[r2SCAN meta-GGA] orthorhombic Sn8AgSr4 (Pmm2), tin-119 Mössbauer spectra: site-averaged isomer shift δIS (CaSnO3 or SnO2 reference) = 2.22 mm/s
[r2SCAN meta-GGA] tetragonal Sn6InIr4 (I-42m), tin-119 Mössbauer spectra: site-averaged isomer shift δIS (CaSnO3 or SnO2 reference) = 1.79 mm/s
[r2SCAN meta-GGA] Ti12ZnSn3 (Pmmm), 119Sn Mössbauer spectrum: site-averaged isomer shift δIS (CaSnO3 or SnO2 reference) = 1.51 mm/s
[r2SCAN meta-GGA] La3Mg4Sn4 (Immm), 119Sn Mössbauer spectrum: site-averaged isomer shift δIS (CaSnO3 or SnO2 reference) = 1.84 mm/s
[r2SCAN meta-GGA] tetragonal Sn6Pd4Sr (I-42m), tin-119 Mössbauer spectra: site-averaged isomer shift δIS (CaSnO3 or SnO2 reference) = 2.13 mm/s